DFT results

r2SCAN+rVV10 gives orthorhombic BSeCl (space group Amm2, No. 38) a unit cell volume of 144.1 Å³, a number of formula units Z of 2 and a volume per atom of 24.02 Å³.
r2SCAN+rVV10 predicts that NaTlO2 (space group R-3m) has a cell volume (hexagonal axes) of 158.7 Å³ and a number of formula units Z of 3.
r2SCAN+U predicts that trigonal TiCr5La5BaO18 (space group P3, No. 143) has a unit-cell volume (60 atoms) of 715.8 Å³.
DFT-r2SCAN gives rhombohedral Ni10Si2AsO16 (space group R-3m, No. 166) a volume of the conventional unit cell (hexagonal axes, Z = 3) of 830.0 Å³ and a volume per atom of 9.540 Å³.